{"compound": "barium indium oxide (Ba3In2O6)", "space_group": "I4/mmm", "system": "temperature: 300", "method": "DFT-HSE06", "maximum directional lattice thermal conductivity κ_lat at T = 300 K (BTE with HSE06 force constants) [W/m-K]": 2.12, "mean phonon thermal conductivity κph at 300 K for isotopically pure material (Boltzmann transport, HSE06) [W/m-K]": 1.91, "fractional four-phonon scattering rate Γ4/Γ_tot of heat-carrying phonons at 300 K from the HSE06 Boltzmann transport equation (BTE) [%]": 23.6, "Λ at κ_cum/κL = 0.5 (HSE06 phonon BTE, 300 K) [nm]": 4.8, "κ_lat (a axis, 300 K, HSE06 BTE) [W/m-K]": 2.12, "BTE-calculated LTC along the b axis at 300 K using HSE06 [W/m-K]": 2.12}
{"compound": "ClNZn2", "space_group": "Pna21", "method": "DFT-r2SCAN", "remark": "has imaginary modes", "max. phonon frequency [1/cm]": 765, "highest zone-center longitudinal optical phonon frequency [1/cm]": 765}
{"compound": "Nb-Au compound Nb2Au", "space_group": "I4/mmm", "method": "DFT-r2SCAN", "Fermi-level DOS including spin-orbit effects [per eV per atom]": 0.58}
{"compound": "scandium palladium germanide (ScPd2Ge)", "space_group": "Cmcm", "method": "DFT-r2SCAN", "unscreened Drude plasma frequency ħω_p [eV]": 3.80, "minimum Drude plasma frequency over polarization directions [eV]": 2.69, "energy of the lowest-lying plasmon [eV]": 13.39, "αs (opaque sample) [%]": 46, "VLT (10 nm film) [%]": 27, "spectral width of the indefinite-permittivity range [eV]": 0.00}
{"compound": "GaSbSe2Te", "space_group": "Pm", "system": "2D sheet, 1L", "method": "v2-sregTM", "remark": "doubtful", "VBM depth below vacuum [eV]": 5.68}
{"compound": "ZnSnAs2 (zinc tin arsenide)", "space_group": "R3m", "method": "HSE06 + spin-orbit coupling", "Seebeck coefficient α at 300 K without doping [μV/K]": -36, "Seebeck coefficient α at 600 K without doping [μV/K]": -47, "Seebeck coefficient α at 900 K without doping [μV/K]": -71}
{"compound": "zinc scandium tin nitride (ZnSc2SnN4)", "space_group": "I-4", "method": "DFT-PBEsol", "lowest zone-center optical phonon frequency (negative if imaginary) [1/cm]": 151.6}
{"compound": "lead nickel fluoride (PbNiF6)", "space_group": "R-3", "method": "r2SCAN+U", "E_form [eV/atom]": -2.19}
{"compound": "lanthanum cerium palladium silicide (LaCe2Pd4Si4)", "space_group": "Immm", "method": "DFT-r2SCAN", "net magnetization [μB/atom]": 0.00}
{"compound": "Cs2PdC2", "space_group": "P-3m1", "system": "at 300 K", "method": "DFT-r2SCAN", "third- to second-order force ratio F3/F2 in percent at classical thermal displacements": 20, "percentage of the inverse lifetime of heat-carrying phonons due to four-phonon collisions": 19, "percentage of lattice thermal conductivity from wave-like tunnelling": 3}
{"compound": "Ni0.5Mn0.5WO4", "space_group": "P2/c", "system": "random alloy", "method": "r2SCAN+U", "mixing enthalpy ΔH_mix [meV atom⁻¹]": 4.6, "Ω (regular solution model) [eV per shared site]": 0.110, "net spin magnetic moment per atom [μB/atom]": 0.00, "density [g/cm^3]": 7.57, "excess volume relative to Vegard's law [%]": -0.2}
{"compound": "Co-Ni-Ga compound Co2NiGa", "space_group": "P4/mmm", "method": "MS-B86bl", "net magnetization [μB/atom]": 0.78}
{"compound": "MnO12Sb4", "space_group": "P1", "method": "r2SCAN+U", "largest spin magnetic moment in an atom-centered sphere [Bohr magnetons]": 2.56}
{"compound": "CoMgO8P2Sr", "space_group": "P-1", "method": "r2SCAN+U and HSE06", "static dielectric constant": 8.6}
{"compound": "CoNi2Pt6", "space_group": "P-1", "method": "DFT-r2SCAN", "local magnetic moment on Co [Bohr magnetons]": 2.26, "local magnetic moment on Ni [Bohr magnetons]": 1.01}
{"compound": "Ca-Bi compound CaBi", "space_group": "P4/mmm", "method": "r2SCAN+rVV10", "Ca 3d PDOS at EF (states/eV/Ca atom)": 0.16, "Bi 6s PDOS at EF (states/eV/Bi atom)": 0.018, "Bi 6p PDOS at EF (states/eV/Bi atom)": 0.44}
{"compound": "At2SeSr2", "space_group": "P-3m1", "method": "r2SCAN+rVV10", "electric field gradient Vzz at At [×10²¹ V/m²]": 12.4, "η of the EFG at At": 0.00}
{"compound": "yttrium scandium nitride (YSc5N6)", "space_group": "C2/m", "system": "Sc vacancy, at (0, 0.33, 0), Wyckoff 4g, synthesis conditions most conducive to this defect", "method": "r2SCAN with HSE06 band edges", "formation energy at the VBM for charge state +3 [eV]": 5.45, "formation energy at the VBM for charge state +2 [eV]": 6.18, "formation energy at the VBM for charge state +1 [eV]": 6.76, "formation energy at the VBM for charge state -3 [eV]": 6.78}
{"compound": "Zr-Ti-Sn compound ZrTi12Sn3", "space_group": "Pmmm", "method": "DFT-r2SCAN", "net spin moment with SOC [μB per formula unit]": 0.00}
{"compound": "hydrochlorothiazide form I (C7H8ClN3O4S2)", "method": "r2SCAN+rVV10 shifted to the HSE06 gap", "n(0)": 1.74, "ion-clamped dielectric constant": 3.04, "589 nm refractive index": 1.79, "optical birefringence (λ → ∞)": 0.315, "Δn(589 nm)": 0.374, "Abbe number": 21}
{"compound": "Mg-Pt-Cu-Ga compound MgPtCuGa", "space_group": "F-43m", "method": "DFT-r2SCAN", "average Bader charge of Mg [e]": 1.62, "average Bader charge of Pt [e]": -1.76, "average Bader charge of Cu [e]": -0.23, "average Bader charge of Ga [e]": 0.36}
{"compound": "beta-brass (CuZn)", "method": "DFT-r2SCAN", "density [g/cm^3]": 8.61, "decomposition energy (negative if stable) [meV atom⁻¹]": 2, "atomisation energy per atom [eV/atom]": 2.78, "density of states at the Fermi level [per eV per atom]": 0.23, "measured": "density 8.32 g/cm³ (zhanghengite, calculated from X-ray cell)"}
{"compound": "scandium yttrium indium oxide (Sc6YInO12)", "space_group": "R-3", "method": "DFT-PBEsol", "static dielectric constant": 16.3}
{"compound": "Zr3Cu5", "space_group": "P21", "method": "DFT-r2SCAN", "E_form [eV/atom]": -0.13}